DFT results

compound, method, remark, Schottky barrier Φn [eV], Schottky barrier Φp [eV]
L12 NbIr3 (110) on top of fluorite ThO2 (110), r2SCAN+rVV10 with HSE06 band edges, this method failed a lab check: a barrier's change between two metals on one substrate, 2.53, 3.50
V3Sn/InGaP2 (001) Schottky contact, r2SCAN with HSE06 band edges, this method failed its lab check, 0.94, 0.80